crystal & space group & case & measured & theory & remark & result \\
\hline
BiPaS4 & P2/m & - & - & r2SCAN+rVV10 & - & DOS effective mass m*_DOS (holes) 2.1 mₑ; valence-band effective DOS at 300 K 7.4e+19 per cm³; valence-band separation Ev1 − Ev2 0.38 eV \\
Te(10-10) with a Sn(110) overlayer & - & - & - & r2SCAN+rVV10 with HSE06 band edges & this method failed a lab check: a barrier's change between two metals on one substrate & Schottky barrier to the conduction band 0.313 eV; Schottky barrier to the valence band 0.0990 eV \\
Si & - & migration of the tungsten interstitial, net charge 0 & - & HSE06 & At the highest saddle the closed shell isn't the lowest electronic state; If the spin changes on the way, to 2 unpaired electrons, the barrier in r2SCAN could be as low as 2.33 eV; If the spin changes on the way, to 2 unpaired electrons, the barrier in HSE06 could be as low as 2.27 eV; If the spin changes on the way, to 4 unpaired electrons, the barrier in r2SCAN in the smaller cell could be as low as 2.49 eV & ΔEm for three-dimensional migration 2.67 eV \\
Nb3Ni & Cmmm & - & - & r²SCAN & - & Nb 4d orbital occupancy per atom 4.3; barycentre of the filled part of the Nb 4d band referenced to the Fermi energy -1.92 eV; Ni 3d orbital occupancy per atom 8.8; barycentre of the filled part of the Ni 3d band referenced to the Fermi energy -2.11 eV \\
Tl3BiPu2Te6 & C2/m & - & - & r2SCAN+rVV10 & - & electron density-of-states effective mass 7.0 mₑ; CB effective density of states at 300 K 4.6e+20 per cm³; energy of the next same-spin conduction band above the lowest conduction band 0.01 eV; effective mass (holes) 0.69 mₑ; DOS effective mass m*_DOS (holes) 0.65 mₑ; valence-band effective DOS at 300 K 1.3e+19 per cm³ \\
La2ZnIrO6 & P21/c & - & - & r²SCAN & - & average phonon frequency of the La atoms 124 1/cm; average phonon frequency of the Zn atoms 178 1/cm; average phonon frequency of the Ir atoms 184 1/cm; average phonon frequency of the O atoms 384 1/cm \\
YAg3Se3 & P-31m & - & - & HSE06 & - & theoretical E_gap 1.54 eV \\
TaNiPt2 & Pmmn & - & - & r²SCAN & - & mean atomic volume 14.5 Å^3/atom \\
La2Rh2Ir3B4 & Fmmm & - & - & r²SCAN & - & average volume of lanthanum atoms by Bader partitioning 19.3 Å³; average volume of rhodium atoms by Bader partitioning 15.6 Å³; average volume of iridium atoms by Bader partitioning 18.6 Å³; average volume of boron atoms by Bader partitioning 8.2 Å³ \\
inverse Heusler Fe2CoGa & - & - & Fe2CoGa (L2_1, Fm-3m): saturation moment per atom 1.27 μB & rVV10 & - & net spin moment 1.27 μB per atom \\
Ba2MgTaO6 & Fm-3m & - & - & r²SCAN & - & electronic DOS at the Fermi energy 0.48 per eV per atom \\
Ba2NiTeO6 & Fm-3m & - & - & r2SCAN+U & - & theoretical E_gap 2.27 eV \\
Y5Pd4Al & P4/mmm & - & - & r²SCAN & - & stiffness coefficient c11 135 GPa; stiffness coefficient c12 64.7 GPa; stiffness coefficient c13 66.2 GPa; stiffness coefficient c33 132 GPa; stiffness coefficient c44 34.0 GPa; stiffness coefficient c66 37.5 GPa \\
ZrNb3O6 & R-3 & 300 K & - & r²SCAN & - & third-order force as a percentage of the second-order force for classical thermal displacements 12; four-phonon percentage of the total scattering rate of heat-carrying phonons 2; percentage contribution of tunneling to thermal conductivity 2 \\
SrCu4Ge3 & P4/mmm & - & - & PBEsol & - & average DOS within approximately ±0.2 eV of the Fermi level 0.400 states/eV per atom \\
Sr2ZnSbAs & Cmc21 & - & - & r2SCAN+rVV10 & - & shear modulus μ 28.3 GPa; Young's modulus (Y) 68.8 GPa; negative ratio of transverse to axial strain 0.22; theoretical density 4.90 g/cm^3; bulk modulus of elasticity 39.0 GPa; universal anisotropy index A^U 0.27 \\
InVBr3 & Pnma & - & - & HSE06 & - & theoretical minimum vertical gap between the valence and conduction bands 2.44 eV \\
LaTa2Fe3 & P4/mmm & - & - & r²SCAN & - & local magnetic moment on La -0.16 μ_B; local magnetic moment on Ta -0.10 μ_B \\
NaFeF3 & Cmcm & - & - & r2SCAN+U & - & Pugh's ductility index (B/G) 2.51; longitudinal elastic wave velocity (vl) 5.20 km/s; vt 2.65 km/s; average sound velocity 2.97 km/s; Debye temperature θD 390 K; minimum lattice contribution to the thermal conductivity 1.1 W/(m K) \\
ZrP2O7 & Pa-3 & holes in the valence band & - & HSE06+SOC & The holes are so heavy that they may hop rather than move in bands, which the calculation assumes & Seebeck coefficient at 600 K and a carrier concentration of 1e+18 cm⁻³ 817 μV K⁻¹; Seebeck coefficient at 600 K and a carrier concentration of 1e+19 cm⁻³ 619 μV K⁻¹; Seebeck coefficient at 600 K and a carrier concentration of 1e+20 cm⁻³ 420 μV K⁻¹; Seebeck coefficient at 600 K and a carrier concentration of 1e+21 cm⁻³ 220 μV K⁻¹ \\
Cs2Pb3 & C2/c & - & - & r2SCAN shifted to the HSE06 gap & - & direct contribution to the absorption coefficient at 589 nm 40 per μm; ideal PCE at 0.5 μm absorber thickness (direct transitions only) 1.7 % \\
CuTi4Al5 & P4/mmm & - & - & HSE06 & without LO-TO splitting & highest phonon wavenumber at q = 0 (without LO–TO splitting) 312 1/cm \\
amorphous Al33Si31Hf24Mg12 oxide & - & - & - & r2SCAN+rVV10 & a learned potential made the glass & glass-limit thermal conductivity at 300 K from Cahill's formula 1.1 W/(m K); Cahill-Pohl lower limit to the thermal conductivity at high T 1.2 W/(m K); longitudinal speed of sound 5.51 km/s; transverse sound velocity vt 3.06 km/s \\
amorphous Al2MgO4 & - & point defect Cl_O & - & HSE06 & this method failed its lab check; a learned potential made the glass; the carrier often lies away from the defect & standard deviation over sites of the +1/0 transition level above the valence band edge 0.31 eV; standard deviation over sites of the 0/-1 transition level above the valence band edge 0.58 eV; standard deviation over sites of the +1/-1 transition level above the valence band edge 0.38 eV \\